First-principles data

Fe7 Ni1 (C2/m) by DFT (PBE) → volume of the conventional unit cell 186.5 Å³, number of formula units Z 2
B2 N1 P1 (P3m1) by DFT-LDA → conventional cell volume (Z = 1) 34.04 Å³, volume per atom 8.511 Å³
Mn1 P1 S3 (C2/m) by rVV10 (remark: not the ground state) → volume of the conventional unit cell 416.5 Å³, number of formula units Z 4
CoGaAlO4 (Imma) by r2SCAN+U → cell volume V (Z = 4) 278.9 Å³
Cu3 Nb1 S2 Te2 (Cmm2) by PET-OMAD-S (machine-learned potential) → unit cell volume 360.5 Å³, number of formula units Z 2
YZn2SbO6 (R3) by DFT (PBEsol) → cell volume (hexagonal axes, 30 atoms) 356.1 Å³
K2HfSe3 (Cmcm) by r2SCAN+rVV10 → unit cell volume 753.4 Å³, number of atoms in the cell 24
H1 K6 Na15 Tl18 (Pm3̄) by DFT (r2SCAN) → volume of the conventional unit cell 1212 Å³, number of atoms in the cell 40, volume per atom 30.31 Å³
Au1 Br2 K1 (R3̄m) by r2SCAN+rVV10 → conventional cell volume (hexagonal axes) 503.3 Å³, number of formula units Z 3
rhombohedral B₄C by PBE+D3 → unit cell volume (hexagonal axes, 45 atoms) 327.6 Å³
Sc3SnGe (Pm-3m) by AM05 → unit-cell volume 121.8 Å³, number of atoms in the cell 5, volume per atom 24.36 Å³
SiBiSe3 (R-3) by r2SCAN+D3(BJ) → volume of the unit cell (hexagonal axes) 819.5 Å³, number of atoms in the cell 30
F2 N2 Sr2 Ti1 (I4/mmm) by SevenNet-0 (machine-learned potential) → volume of the unit cell (Z = 2) 210.8 Å³
MoSeTe (P-3m1) by optB88-vdW → unit cell volume 140.5 Å³, number of atoms in the cell 6, volume per atom 23.41 Å³
RuCoSi (P4/nmm) by DFT (r2SCAN) (remark: doubtful) → conventional cell volume (6 atoms) 72.98 Å³, volume per atom 12.16 Å³
Ba1 Ca1 Mo1 O6 Sr1 (F4̄3m) by PET-OMAD-S (machine-learned potential) → cell volume V 568.5 Å³, number of formula units Z 4
As4 C6 Mg1 Nb8 (P2/m) by DFT (r2SCAN) → cell volume V 276.3 Å³, number of atoms in the cell 19
Cs2 Pb1 Sb2 (Ibam) by HISS → conventional cell volume 979.4 Å³, number of formula units Z 4, volume per atom 48.97 Å³
B1 PbS by DFT (PBE) → cell volume 217.1 Å³, number of atoms in the cell 8, volume per atom 27.14 Å³
Hf4TeSe3 (C2) by DFT (r2SCAN) → conventional cell volume 327.1 Å³, number of atoms in the cell 16, volume per atom 20.44 Å³
Cr1 Nb2 Si6 (C222) by revPBE → volume of the unit cell (Z = 2) 252.7 Å³
F1 Fe4 O9 P1 Si1 (Cc) by r2SCAN+U → conventional cell volume 713.6 Å³, number of atoms in the cell 64, volume per atom 11.15 Å³
Ag2 Ga2 S3 Se1 (C2) by GAM → cell volume (16 atoms) 386.9 Å³, volume per atom 24.18 Å³
Ni2Ga2Al (P-3m1) by MACE-MPA-0 (machine-learned potential) → unit cell volume (5 atoms) 70.19 Å³
ordered Cd₀.₈Zn₀.₂O (I4/m) by revPBE → unit cell volume 265.0 Å³, number of atoms in the cell 20
Bi3 Sc6 Se2 Te1 (C2/m) by SevenNet-0 (machine-learned potential) → cell volume V 589.9 Å³, number of formula units Z 2
Au1 Cl4 Rb1 (C2/c) by DFT (r2SCAN) → volume of the unit cell (Z = 4) 714.5 Å³
Mn1 S2 Zn1 (Cm) by DFT (PBEsol) → conventional cell volume 156.4 Å³, number of atoms in the cell 8
Al1 Ti2 V3 (Amm2) by DFT (PBEsol) → volume of the unit cell (12 atoms) 174.1 Å³
Ba2 O6 Sn1 Ti1 (P4mm) by DFT (PBE) → unit cell volume 139.9 Å³, number of atoms in the cell 10
PdNi2Au3Sn6 (P-3m1) by DFT (r2SCAN) → conventional cell volume 241.6 Å³, number of atoms in the cell 12
SrPd3Zn2 (P6/mmm) by DFT (r2SCAN) → volume of the conventional unit cell (Z = 1) 109.5 Å³